Simulation summary

Crystal  Symmetry  Case  Method  Result
CoCuGe  P-62m, no. 189  -  DFT-PBEsol  electronic DOS in a window of about ±0.2 eV centered on the Fermi energy 0.427 states/eV per atom; GH 45.35 GPa; polycrystalline Young's modulus (Hill) 124.8 GPa; elastic constant C11 269.7 GPa; elastic constant C12 130.0 GPa; elastic constant C13 165.0 GPa
Fe5Pb  P-3m1  on the lattice of Fe5Ge  DFT-r2SCAN  electronic DOS in a window of about ±0.2 eV centered on the Fermi energy 0.480 states/eV per atom; spin polarization near the Fermi level -32.92 %; maximum local spin moment 2.631 μB
Y2Ru3Cu  R-3m  +3.6% biaxial strain in the (0001) plane  revTPSS  electronic DOS in a window of about ±0.2 eV centered on the Fermi energy 1.183 states/eV per atom
Ag2GeLaSi  I4mm, no. 107  +2.4% isotropic strain within the (001) plane  HISS  electronic DOS in a window of about ±0.2 eV centered on the Fermi energy 0.221 states/eV per atom; strain energy 11.62 meV atom⁻¹; half-trace of the in-plane stress tensor (compression negative) 3.286 GPa
zirconium(IV) telluride  R-3m, no. 166  [11-20] axis strained uniaxially by +2.4%  r2SCAN+rVV10  electronic DOS in a window of about ±0.2 eV centered on the Fermi energy 0.190 states/eV per atom; Fermi velocity averaged over the Fermi surface 4.130 10⁵ m/s
MgYLu2O  P4/mmm  on the lattice of MgYSc2O  SCAN  electronic DOS in a window of about ±0.2 eV centered on the Fermi energy 0.487 states/eV per atom
NiSi2Zr2  Immm, no. 71  fixed Zr2PdSi2 cell  DFT (LDA)  electronic DOS in a window of about ±0.2 eV centered on the Fermi energy 0.829 states/eV per atom
CuMoNb2  P4/mmm, no. 123  -  DFT-PBEsol  electronic DOS in a window of about ±0.2 eV centered on the Fermi energy 0.805 states/eV per atom; Fermi velocity averaged over the Fermi surface 3.619 10⁵ m/s